Calculated properties

When LiInSn2O6 (R3) is calculated with SevenNet-0+D3(BJ) (machine-learned potential), the average volume per atom is 11.9 Å^3/atom.
When a pair made of carbon replacing phosphorus and cadmium replacing indium (C_P–Cd_In) in zinc-blende indium(III) phosphide (F-43m) is calculated with HSE06 (remark: C_P–Cd_In can rearrange into a lower defect; shallow levels aren't counted), the lowest charge at which the defect is stable is -2 e.
When free carriers (electrons) in lanthanum yttrium scandium oxide (La3YSc4O12) (Pm) is calculated with HSE06+SOC, the largest ratio of power factor to scattering time at 300 K is 6.6 ×10¹⁰ W/(m K² s), the largest ratio of power factor to scattering time at 600 K is 18 ×10¹⁰ W/(m K² s) and the largest ratio of power factor to scattering time at 900 K is 27 ×10¹⁰ W/(m K² s).
We ran r²SCAN on the Sc-Ta compound ScTa3 (Pm) and found that its mass density is 12.66 g/cc, its ΔE vs. competing phases is 180 meV per atom, its crystal binding energy relative to isolated atoms is 6.80 eV/atom and its electronic density of states at the Fermi level N(EF) is 1.01 per eV per atom.